Formula, Symmetry, Functional, Width of the hyperbolic frequency range [eV], Average interband ε₂ between 800 and 2500 nm
La3PdPt2In3, P-62m, r²SCAN, 0.00, 28
Al₂ZnAg, R3̄m, r²SCAN, 0.00, 66
CuPd₃Ca₂Si₄, P4̄m2, r²SCAN, 0.00, 34
In2Ga3Sn2, P-1, r²SCAN, 0.00, 85
In₅MgCa₂, I4/mmm, r²SCAN, 0.00, 61
Au₅Cu₂La₄, P2/m, r²SCAN, 0.00, 40
Ga₃AuPt₂Mg₃, P6̄2m, r²SCAN, 0.00, 48
In₃Te, Pmmn, r2SCAN+rVV10, 0.00, 61
RhV₂C, P6₃/mmc, r²SCAN, 0.00, 58
In₉Au₂La₃, Immm, r²SCAN, 0.00, 41
Zn₆Au₂Cu, C2/m, r²SCAN, 0.00, 39
Cu₂YLa₃, Pmc2₁, r²SCAN, 0.00, 42
Ga₂ZnCu₆, C2/m, r²SCAN, 0.00, 14
RuMo₃V₄, Pmmm, r²SCAN, 0.00, 46
Ga₄PdIrSc₂, Amm2, r²SCAN, 0.00, 28
Zn₂Rh₃Fe, P4/mmm, r²SCAN, 0.00, 33
Sn₅Ag, Cmmm, r²SCAN, 0.00, 66
Pd₈BAs₂, C2/m, r²SCAN, 0.00, 32
La7Rh3, P63mc, r²SCAN, 0.00, 49
NiYP, P6̄m2, r²SCAN, 0.00, 17
Ni3Ir, Imm2, r²SCAN, 0.00, 68
BiScS2, R-3m, r²SCAN, 1.12, 0.80
Al₄GaNi₂, R3̄m, r²SCAN, 0.00, 33
Y3Mg3IrCuZn, P-6, r²SCAN, 0.00, 39